Computed values

r2SCAN+rVV10 predicts that non-crystalline Ti-La-Al-O (cation ratio Ti:La:Al = 57:31:12) (remark: a learned potential made the glass) has a density of 4.75 g/cm³.

r2SCAN predicts that AuF<sub>6</sub>Sb [Fm-3m] has an electron density of states mass of 0.51 m_e, an effective density of conduction states at 300 K of 9.1e+18 per cm³, a distance to the next conduction band of 4.69 eV, a hole mass of 3.0 m_e, a hole density of states mass of 13 m_e and an effective density of valence states at 300 K of 1.2e+21 per cm³.

r2SCAN predicts that ScPd<sub>3</sub>Au<sub>2</sub> intermetallic [Cmmm] has a field gradient Vzz (Sc) of 0.69 ×10²¹ V/m², a field gradient's asymmetry (Sc) of 0.68, a quadrupole coupling size (Sc) of 3.68 MHz and a highest NQR line (Sc) of 0.751 MHz.

r2SCAN gives La3RhO7 [Cmcm] an elastic constant (C44) of 44.5 GPa, an elastic constant (C55) of 66.8 GPa and an elastic constant (C66) of 43.2 GPa.

r2SCAN with HSE06 band edges gives Tb vacancy in Tb3Cu3Sb4 [I-43d] (in the growth that favours it most) a formation energy with Fermi level in mid gap of 1.56 eV.

r2SCAN+rVV10 gives C6H4KN3O3S [P212121] a mean on site force constant (K) of 37 N/m, a mean on site force constant (C) of 768 N/m, a mean on site force constant (O) of 368 N/m, a mean on site force constant (N) of 745 N/m, a mean on site force constant (H) of 228 N/m and a mean on site force constant (S) of 1184 N/m.

r2SCAN gives cubic lithium zinc antimonide (for T = 300 K) a median free path (heat carriers) of 27 nm, a median speed (heat carriers) of 2.1 km/s and a median lifetime (heat carriers) of 12 ps.

r2SCAN gives HfRu<sub>5</sub>Ga<sub>4</sub> intermetallic [P4/mmm] a net moment of 0.1 μB per atom.

r2SCAN+rVV10 gives P-43n Ag3PO4(100) on P4/nmm AgLaOS(001) a shortest distance across of 2.24 Å and an interface dipole of 1.15 eV.

r2SCAN predicts that francium neptunium fluoride (Fr<sub>2</sub>NpF<sub>6</sub>) [P-3m1] has an energy above hull of 0.0 meV/atom and a density of 6.69 g/cm³.

rSCAN gives the Bi<sub>2</sub>GeSe<sub>5</sub>Sn(0 1 0) surface [Cm] (d<sub>slab</sub> = 8.7 Å) a surface electron affinity of 4.4 eV.

HSE06+D3 predicts that Po<sub>2</sub>Th [P-3m1] has a net moment of 0.0 μB per atom.

r2SCAN gives ilmenite-type magnesium metagermanate [R-3] a gap slope with pressure of 53.5 meV/GPa, a computed gap slope with log volume of -9.96 eV, a computed least direct gap slope with log volume of -9.24 eV and a hydrostatic bulk modulus of 186 GPa. In the lab, it shows a bulk modulus of 195 GPa (ilmenite, powder, isothermal, diamond anvil cell XRD).

r2SCAN+rVV10 predicts that the (001) surface of Bi4SeS5 [C2/m] (ending in half a plane of S over S and Bi, from the bulk band edges) has a surface ionization energy of 6.0 eV.

r2SCAN+rVV10 gives the 121Sb Mössbauer spectrum of C4H10Sb [P-1] a mean isomer shift against InSb of -0.70 mm/s.

r2SCAN gives the (101) surface of La4Bi2O9 [P1] a surface energy of 0.5 J/m².

r2SCAN gives a random substitutional alloy of Ta<sub>2</sub>B<sub>0.5</sub>Co<sub>0.5</sub> [I4/mcm] a mixing energy of 48.6 meV/atom, an interaction parameter of 0.583 eV per shared site, a density of 15.16 g/cm³ and a volume above Vegard's law of 0.5 %.

r2SCAN+rVV10 predicts that a ZnSnSb<sub>2</sub> (110)/AgAlTe<sub>2</sub> (110) stack, fit 3 has a work of separation of 0.58 J/m², a shortest distance across of 2.41 Å and an interface dipole of -0.05 eV.

r2SCAN gives La<sub>2</sub>ZnGa<sub>2</sub> intermetallic [C2/m] an energy of formation of -0.6 eV per atom.

r2SCAN predicts that Mg8ZnIn2 [Immm] has a volume of 22 Å³ per atom.

r2SCAN predicts that Cu<sub>2</sub>NiPSe<sub>4</sub> [P1] has a field gradient Vzz (Ni) of 14.9 ×10²¹ V/m², a field gradient's asymmetry (Ni) of 0.39, a quadrupole coupling size (Ni) of 58.3 MHz, a highest NQR line (Ni) of 29.9 MHz, a field gradient Vzz (P) of 0.47 ×10²¹ V/m² and a field gradient's asymmetry (P) of 0.34.

r2SCAN predicts that Ti5GeSi2 [I4/mcm] has an energy of formation of -0.8 eV per atom.

SCAN predicts that La<sub>3</sub>RuSn intermetallic [Pm-3m] has a volume of 32 Å³ per atom.

r2SCAN predicts that MgGaF5 [C2221] has a powder d of 0.02 pm/V, a largest d with pump and harmonic polarised alike of 0.03 pm/V and a Miller ratio of 0.014 pm/V.

PBEsol predicts that Ti4CoCu3 [I4mm] (-0.8% biaxial strain in the (001) plane) has a volume of 13 Å³ per atom.

SOGGA gives MnFe5Ni2 [P42/mmc] a computed band gap of 0.0 eV.

Boltzmann equation in r2SCAN predicts that delafossite copper aluminum oxide [R-3m] (temperature: 300) has a mean width of the phonons, as a share of their frequency, at 300 K by the Boltzmann equation in r2SCAN of 1.82 % and a share of the lattice thermal conductivity that is tunnelling between modes at 300 K by the Boltzmann equation in r2SCAN of 0.24 %.

PBEsol gives N<sub>2</sub>TeZr<sub>2</sub> [Immm] a volume of 19 Å³ per atom.

r2SCAN gives Au<sub>8</sub>Zn<sub>3</sub>Ga<sub>2</sub> intermetallic [Cmmm] a permittivity at 633 nm (ε1) of -22 and a permittivity at 633 nm (ε2) of 7.5.

r2SCAN+rVV10 with HSE06 band edges predicts that a barium-site vacancy (V<sub>Ba</sub>) in barium silver arsenide (BaAgAs) [P6<sub>3</sub>/mmc] (under the most favorable growth conditions for the defect) has a formation energy with Fermi level in mid gap of 0.71 eV.

r2SCAN predicts that praseodymium manganese silicide (PrMn<sub>2</sub>Si<sub>2</sub>) [I4/mmm] has a nearest neighbours (Si–Si) of 2.47 Å, a nearest neighbours (Mn–Si) of 2.49 Å and a nearest neighbours (Pr–Si) of 3.18 Å.

PBEsol+D3(BJ)-ATM+SOC predicts that FIrS [P3m1] has a bulk modulus of 64 GPa.